First-principles data

MnSeS (space group R3m)
functional: r2SCAN+rVV10
average manganese spin moment with its induced spin polarisation included: 3 Bohr magnetons

Sm2MnN2 (samarium manganese nitride) (space group I4/mmm), double counting: fixed, bands: r2scan, kelvin: 600
functional: r2SCAN+DMFT at 600 K with a fixed double counting, paramagnetic, with an assumed rate for phonons
paramagnetic ρ_DMFT(600 K): 190 μΩ cm
DMFT thermopower in the paramagnetic state at 600 K: 2 uV/K